When monoclinic LiMgBrCl₂ (P2₁/m) is calculated with r²SCAN+rVV10, the shortest Li–Cl distance is 2.39 Å, the shortest Mg–Cl distance is 2.45 Å and the shortest Li–Br distance is 2.66 Å.
We ran r2SCAN meta-GGA on monoclinic Ba₂ZnGe₂ (C2/m) and found that its Re ε_r at 633 nm wavelength is 13 and its ε″(633 nm) is 22.